Simulation summary

formula & symmetry & method & dNN(Nb–Ir) [Å] & dNN(Ir–In) [Å] & dNN(Ir–Bi) [Å] \\
\hline
Nb2Ir2InBi & I-42d & DFT (r2SCAN) & 2.67 & 2.71 & 2.72 \\